First-principles data

When Hf5P6 in C2/m is calculated with DFT-r2SCAN, the mean ε2 over 800–2500 nm (interband only, no Drude term) is 12.

When Hf1 Mg1 Zn11 in C2/m is calculated with DFT-r2SCAN, the mean ε2 over 800–2500 nm (interband only, no Drude term) is 41.

When Ag3 Al1 Pd12 in P4/mmm is calculated with DFT-r2SCAN, the mean ε2 over 800–2500 nm (interband only, no Drude term) is 36.

We ran DFT-r2SCAN on LaAuGa3 in I-4m2 and found that its mean ε2 over 800–2500 nm (interband only, no Drude term) is 34.

We ran DFT-r2SCAN on Cu1 Pd6 Zn2 in P42/mnm and found that its mean ε2 over 800–2500 nm (interband only, no Drude term) is 53.

We ran DFT-r2SCAN on N1 Ni1 Si1 Y1 in P4/nmm and found that its mean ε2 over 800–2500 nm (interband only, no Drude term) is 16.

When Rh4 Si1 Sn3 in Pm is calculated with DFT-r2SCAN, the mean ε2 over 800–2500 nm (interband only, no Drude term) is 19.

We ran r²SCAN+rVV10 on Co3 Ni1 Te8 in R-3m and found that its mean ε2 over 800–2500 nm (interband only, no Drude term) is 23.